Computed values

[r²SCAN] AlGaTeSSe (Pc), sheared by +3.38% between the [100] and [010] axes: mean nearest-neighbour distance = 2.380 angstrom, distance from aluminum to the closest atom in its first coordination shell = 2.268 angstrom, maximum first-shell Al–neighbour separation r_max = 2.669 angstrom
[r²SCAN + spin-orbit coupling] HfSn(PO4)2 (C2/m), electrons: thermoelectric power at room temperature and a carrier density of 1e+18 cm⁻³ = -739 μV/K, thermoelectric power at room temperature and a carrier density of 1e+19 cm⁻³ = -541 μV/K, thermoelectric power at room temperature and a carrier density of 1e+20 cm⁻³ = -342 μV/K, thermoelectric power at room temperature and a carrier density of 1e+21 cm⁻³ = -143 μV/K
[EV93] V4Mn (R-3m), with the lattice vectors of V4W: density of states N(E) averaged over approximately EF ± 0.2 eV = 1.294 states/eV per atom
[r²SCAN+rVV10] La4TeS3 (P63/mmc): real permittivity ε′ at 633 nm = -2.4, imaginary part of the dielectric constant at a wavelength of 633 nm = 2.3